Formula & Space group & Functional & Drude plasma frequency [eV] & rms electron group velocity at E_F [×10⁵ m/s] & Product of electrical resistivity ρ and carrier mean free path λ [×10⁻¹⁶ Ω m²] & Lowest plasma frequency ω_p [eV] & Maximum plasma energy ħω_p [eV] & ρ_0λ along the best axis [×10⁻¹⁶ Ω m²] \\
\hline
HgSn2Bi2 & No. 127 & r2SCAN+rVV10 & 5.63 & 8.73 & 14.7 & 4.79 & 7.02 & 9.79 \\
La2MgAg3Al4 & No. 115 & DFT-r2SCAN & 4.39 & 5.65 & 15.2 & 3.59 & 4.74 & 13.2 \\
Sc8As3Te4Se & No. 166 & DFT-r2SCAN & 3.10 & 4.22 & 23.1 & 2.16 & 3.48 & 18.6 \\
MgNiZn4 & No. 51 & DFT-r2SCAN & 5.83 & 7.31 & 11.6 & 5.39 & 6.11 & 10.6 \\
BaNiS2 & P4/nmm & DFT-r2SCAN & 1.46 & 2.43 & 60.1 & 0.85 & 1.68 & 47.9 \\
BaScNi4P4 & No. 123 & DFT-r2SCAN & 3.88 & 3.99 & 13.8 & 2.86 & 4.29 & 11.4 \\
Cu4GaSn & Cmcm & DFT-r2SCAN & 6.52 & 9.34 & 11.3 & 5.35 & 7.20 & 9.72 \\
Li6Ce2UN6 & P-31m & DFT-r2SCAN & 0.37 & 0.36 & 132 & 0.05 & 0.46 & 89.0 \\
Ba2Pt6ZnP & No. 166 & DFT-r2SCAN & 2.84 & 3.63 & 24.7 & 1.56 & 3.30 & 18.7 \\
Mg5In4 & No. 193 & DFT-r2SCAN & 6.61 & 9.92 & 11.7 & 6.39 & 7.02 & 10.8 \\
Ag3RuF8 & No. 21 & DFT-r2SCAN & 0.45 & 1.28 & 361 & 0.04 & 0.75 & 136 \\
Zr2Cr4Ga3N3 & No. 15 & DFT-r2SCAN & 1.64 & 1.44 & 30.3 & 0.88 & 1.91 & 22.5 \\
Sc3Ru2Cu & No. 123 & DFT-r2SCAN & 4.78 & 5.31 & 12.5 & 4.52 & 5.26 & 12.3 \\
Rh3PtSi2 & No. 26 & DFT-r2SCAN & 3.09 & 2.90 & 16.5 & 2.46 & 3.96 & 11.1 \\
Mg6IrIn2 & Immm & DFT-r2SCAN & 4.90 & 7.29 & 15.4 & 4.40 & 5.14 & 13.7 \\
SrPdGa & No. 14 & DFT-r2SCAN & 2.17 & 3.43 & 39.5 & 1.97 & 2.35 & 37.9 \\